Calculated properties

Q: What does r2SCAN+rVV10 give for RbTl3SnTe4 in P-43n?
A: The V/N is 39.4 Å³/atom.

Q: What does DFT-r2SCAN give for hexagonal ZrMo3P4 in P-6m2, no. 187?
A: The formation energy per atom is -0.86 eV/atom.

Q: What does DFT-PBE give for rhombohedral barium chromate(V) in R-3m, no. 166?
A: The total magnetic moment per atom is 0.15 μB per atom.

Task: estimate the DFT-r2SCAN result for NaHfZr2N4 in Cmmm.
Answer: formation energy per atom -1.69 eV/atom